{"compound": "Y/InGaAs2(001) Schottky junction", "method": "r²SCAN with HSE06 band edges", "remark": "this method failed a lab check: a barrier's change between two contacts on one III–V crystal; this method failed a lab check: a barrier's change between two nitrides or other such compounds on Si or Ge", "Schottky barrier to the valence band [eV]": 0.82}